Task: estimate the DFT (r2SCAN) result for Co3PdSb8 [P2/m, #10].
Answer: (ρλ)_max (worst transport axis) 53.8 ×10⁻¹⁶ Ω m²

Q: What does DFT (PBEsol) give for Bi6SbAs3Se4 [P1, #1]?
A: The average volume per atom is 28.9 A^3/atom.